monoclinic Cr2F8Mo (C2/m) | r²SCAN+U | calculated full band gap of the gapped spin channel: 4.41 eV
LaSe on Si(001) | r²SCAN | γ_int: 0.88 J/m2
Zr6IrSn (Pm-3) | r²SCAN | net magnetic moment μ: 0.06 μB/atom
triclinic B4Be3Li6O12 (P-1) | r²SCAN | B/G: 1.81 | longitudinal wave velocity: 8.63 km/s | transverse sound velocity: 4.87 km/s | vm: 5.42 km/s | Debye temperature θD: 789 K | amorphous limit of the lattice thermal conductivity: 2.4 W m-1 K-1
CoSn2 (I4/mcm) | r²SCAN | average Bader charge of Co: -0.37 e | average Bader charge of Sn: 0.19 e
Ca4Ru6O19 (I23) | r²SCAN | bulk elastic modulus: 129 GPa
rhombohedral B15GaNi8O48Sn8 (R3) | r²SCAN+U | crystallographic density Dx: 5.25 g/cm^3 | decomposition energy ΔEd (compound minus competing phases): 22 meV per atom
stannite Cu2FeS4Sn, T = 300 K | r²SCAN | median mean free path of heat carriers: 160 nm | median phonon group velocity (heat-carrying modes): 2.4 km/s | median phonon scattering time for heat-carrying modes: 66 ps
triclinic BaN3W (P1) | HSE06 | calculated bandgap energy: 2.34 eV
tetragonal K4SeTe (P4/mmm) | HSE06 | calculated bandgap energy: 2.82 eV
cubic CrTiW2 (F-43m) | r²SCAN | average Bader charge of Ti: 1.24 e | average Bader charge of W: -0.70 e | average Bader charge of Cr: 0.17 e
monoclinic Fe3Ir8 (C2/m) | r²SCAN | E_form: -0.10 eV/atom
tetragonal Cu3Ga4MnY2 (P-4m2) | r²SCAN (remark: metallic, and in good metals electrons carry most of the heat) | B/G: 2.17 | longitudinal wave velocity: 4.82 km/s | transverse sound velocity: 2.57 km/s | vm: 2.88 km/s | Debye temperature θD: 332 K | amorphous limit of the lattice thermal conductivity: 0.83 W m-1 K-1
tetragonal CoMoRh2 (I4/mmm), (100) face, slab thickness = 5.6 Å | PBEsol+DMFT | maximum long-time d-shell magnetic moment in the paramagnetic phase: 1.601 μB | maximum short-time (τ = 0) d-shell moment: 1.896 μB | mass enhancement factor: 3.333
orthorhombic Rh4VZn3 (Pmmm) | r²SCAN | real part ε1 of the complex permittivity for 633 nm light: 1.1 | ε″(633 nm): 34
monoclinic Au4Pd3Pt2 (C2/m) | r²SCAN | real part ε1 of the complex permittivity for 633 nm light: -11 | ε″(633 nm): 18